Simulation summary

r2SCAN run on Ga4SnSb3 (I-42m) finished: unit cell volume = 462.1 Å³, number of formula units Z = 2
PBEsol run on orthorhombic ScHf₃Ge₄Sb₄ (Pmm2, no. 25) finished: unit cell volume (12 atoms) = 243.9 Å³
r2SCAN run on monoclinic OsSbTe (P2₁/c, no. 14) finished: unit cell volume = 269.8 Å³, number of formula units Z = 4
PBEsol run on cubic SrPb₃O₄ (strontium lead oxide) (Pm3̄m, no. 221) finished: unit cell volume (8 atoms) = 137.7 Å³
r2SCAN+rVV10 run on orthorhombic Cd₂CaI₄Br₂ (Pmmn, no. 59) finished: unit cell volume (18 atoms) = 632.5 Å³
PET-OMAD-S (machine-learned potential) run on tetragonal Zr-Ru-In compound Zr₅Ru₄In (P4/mmm, no. 123) finished: unit cell volume = 179.0 Å³, number of atoms in the cell = 10
r2SCAN run on rhombohedral Ta-Mo compound TaMo₇ (R3̄m, no. 166) finished: unit cell volume (hexagonal axes) = 381.2 Å³, number of formula units Z = 3
r2SCAN run on Ni12AlP3 (P4/mmm) finished: unit cell volume (Z = 1) = 167.5 Å³